Computed values

compound; space group; functional; remark; energy of mixing from Zr4PtAg and Zr4PtAu in the P4/mmm structure [meV/atom]
AuAgPt2Zr8; I4/mmm, No. 139; rev-vdW-DF2; doubtful: it includes the strain energy of another functional's geometry; -1.139